Simulation summary

formula, symmetry, system, theory, remark, result, experiment
TlFeSe2, No. 12, at 300 K, r2SCAN+rVV10, -, 3rd-order/2nd-order force ratio in percent for thermal displacements with classical statistics 21; 100 × τ_4ph⁻¹/τ_total⁻¹ for heat-carrying modes 26; tunnelling contribution as a percentage of thermal conductivity 16, -
chalcopyrite CuGaTe2, I-42d, temperature: 300, Boltzmann equation in r2SCAN, -, "κl,avg (300 K, phonon BTE, r2SCAN) 11.85 W/m·K; smallest principal value of the lattice thermal conductivity tensor at 300 K from the Boltzmann transport equation with r²SCAN 11.84 W/m·K; κL anisotropy (max/min) at 300 K from the r²SCAN phonon BTE 1.00; r2SCAN average phonon linewidth-to-frequency ratio at 300 K 1.0 %", thermal conductivity 0.064 W/(cm K) (chalcopyrite)
RhPt3B2, C2/m, -, r2SCAN meta-GGA, -, lightness (L*) 75; CIELAB a* 1; b* coordinate in CIELAB colour space 3; colour coordinate C* (CIELAB) 4, -
BaCu2Se2, No. 62, -, r2SCAN meta-GGA, -, fixed-lattice dE_CBM/dT at 300 K -0.02 meV/K; fixed-lattice zero-point renormalisation of the conduction band edge -17 meV; fixed-lattice ΔE_CBM(300 K) -18 meV, -
(001)-oriented K2ThTe3 surface, No. 12, -, r2SCAN meta-GGA, -, surface energy σ 0.35 J m⁻², -
Sc2GaGe, No. 11, -, r2SCAN meta-GGA, -, ρλ figure of merit along the worst transport axis 39.8 ×10⁻¹⁶ Ω m², -
Fr3Ag3As2, R-3m, -, r2SCAN+rVV10, -, calculated minimum direct band gap 1.67 eV; calculated SOC-corrected band gap 1.62 eV; calculated lowest direct bandgap including spin-orbit interaction 1.68 eV, -
Ca2MgBe6Al3As9, No. 173, -, r2SCAN meta-GGA, -, ΔEf -0.57 eV atom⁻¹, -
BaCaMgAsP, No. 36, potassium-on-barium substitution, r2SCAN+rVV10 with HSE06 band edges, -, (0/-1) charge transition level above the VBM 0.02 eV; (0/-1) charge transition level below the CBM 1.29 eV, -
YHf2Cu6, P6/mmm, -, r2SCAN meta-GGA, -, reflectance (λ = 450 nm) 47 %; reflectance (λ = 550 nm) 65 %; reflectance (λ = 633 nm) 70 %; reflectance (λ = 650 nm) 69 %, -
ZrMoN, P4/nmm, -, r2SCAN meta-GGA, -, unscreened Drude plasma frequency ħω_p 5.03 eV; minimum Drude plasma frequency over polarization directions 4.71 eV; energy of the lowest plasmon mode 15.54 eV; solar absorptivity of the opaque material 48 %; daylight transmission at 10 nm thickness 32 %; width of the hyperbolic region 0.00 eV, -
alpha-gallium mononitride, -, complex formed by an aluminum-on-gallium substitution and a magnesium-on-gallium substitution, HSE06 hybrid DFT, -, E_bind for Al_Ga^{0} + Mg_Ga^{0} -> (Al_Ga–Mg_Ga)^{0} (positive means attraction) 0.03 eV; E_bind for Al_Ga^{0} + Mg_Ga^{-1} -> (Al_Ga–Mg_Ga)^{-1} (positive means attraction) 0.03 eV, -
(11-1)-oriented Ba2Mn2O5 surface, No. 5, -, r2SCAN meta-GGA, -, surface energy σ 0.94 J m⁻², -
Ca2Cu2Sn, No. 15, -, r2SCAN meta-GGA, -, unsigned quadrupole coupling constant (QCC) of Cu 40.7 MHz; position of the highest-frequency peak in the copper NQR spectrum 20.4 MHz; principal EFG component Vzz at the Sn site -1.08 ×10²¹ V/m²; η of the EFG at Sn 0.28, -
Ba4YRe2O12, No. 166, -, r2SCAN meta-GGA, -, Fermi-level density of states 0.28 per eV per atom, -
"Pm-3m MgAu (110)/R-3c indium fluoride (10-14) contact, lattice match 4", -, -, r2SCAN+rVV10 with HSE06 band edges, this method failed a lab check: a barrier's change between two metals on one substrate, Schottky barrier to the conduction band 0.495 eV; Schottky barrier to the valence band 5.94 eV, -